Crystal & Space group & System & Theory & Remark & Result \\
\hline
LiZn(SO4)F(101) surface & Pnma, orthorhombic & half a layer of Li termination above F & r2SCAN meta-GGA & - & occupied surface-state level above the bulk VBM 0.34 eV; energy of the lowest unoccupied surface state below the CBM 0.61 eV; tensile surface stress τ averaged over in-plane directions 0.0 N/m \\
Ca3Zr2O7 (calcium zirconium oxide) & Cmcm, orthorhombic & (110)-oriented surface, Ca termination above ZrO4 & r2SCAN meta-GGA & - & occupied surface-state level above the bulk VBM 0.41 eV; energy of the lowest unoccupied surface state below the CBM 0.43 eV; tensile surface stress τ averaged over in-plane directions 0.3 N/m \\
CoGa2S4 & I-4 & (001) surface, ending in half a plane of Ga over 2 S & r2SCAN meta-GGA & - & occupied surface-state level above the bulk VBM 0.38 eV; energy of the lowest unoccupied surface state below the CBM 0.38 eV; tensile surface stress τ averaged over in-plane directions 0.2 N/m \\
2H-AgCoO2(11-20) surface & P6_3/mmc, hexagonal & AgCoO2 termination above AgCoO2 & r²SCAN+U & - & occupied surface-state level above the bulk VBM 0.22 eV; energy of the lowest unoccupied surface state below the CBM 0.33 eV; tensile surface stress τ averaged over in-plane directions 0.6 N/m \\
BaPr2ZnO5 & I4/mcm & (101) surface, ending in half a plane of O over Pr & r2SCAN meta-GGA & 4f levels left out & occupied surface-state level above the bulk VBM 0.18 eV; energy of the lowest unoccupied surface state below the CBM 0.21 eV; tensile surface stress τ averaged over in-plane directions 0.0 N/m \\
CuB2S4O16(-111) surface & P-1, triclinic & 2 O termination above B & r2SCAN meta-GGA & - & occupied surface-state level above the bulk VBM 0.14 eV; tensile surface stress τ averaged over in-plane directions -0.1 N/m \\
CsLaP4O12(001) surface & P2_1, monoclinic & O (out of PO) termination above P (out of PO) and O & r2SCAN meta-GGA & - & occupied surface-state level above the bulk VBM 0.51 eV; energy of the lowest unoccupied surface state below the CBM 0.11 eV; tensile surface stress τ averaged over in-plane directions 0.3 N/m \\
C6H8Cl2O4Pb2 & P21/c & (010) surface, ending in Cl over Pb & r²SCAN+rVV10 & - & occupied surface-state level above the bulk VBM 0.10 eV; energy of the lowest unoccupied surface state below the CBM 0.16 eV; tensile surface stress τ averaged over in-plane directions 0.8 N/m \\
Ba2CoB6O12(01-15) surface & R-3, rhombohedral & O termination above O and O & r²SCAN+U & - & occupied surface-state level above the bulk VBM 0.41 eV; energy of the lowest unoccupied surface state below the CBM 0.12 eV; tensile surface stress τ averaged over in-plane directions 0.6 N/m \\
Ba6Mg7F26 (barium magnesium fluoride) & Immm, orthorhombic & (123)-oriented surface, F termination above 2 F, F, 2 F, MgF5, Mg and Ba3Mg2F2 & r2SCAN meta-GGA & - & occupied surface-state level above the bulk VBM 0.32 eV; energy of the lowest unoccupied surface state below the CBM 0.66 eV; tensile surface stress τ averaged over in-plane directions 0.7 N/m \\
RbCdBr3 (rubidium cadmium bromide) & Pnma, orthorhombic & (001)-oriented surface, Br termination above Rb & r²SCAN+rVV10 & - & occupied surface-state level above the bulk VBM 0.22 eV; tensile surface stress τ averaged over in-plane directions 0.0 N/m \\
Ba2V2O7 & C2/m & (11-1) surface, ending in 2 O over V & r2SCAN meta-GGA & - & occupied surface-state level above the bulk VBM 0.32 eV; tensile surface stress τ averaged over in-plane directions 1.8 N/m \\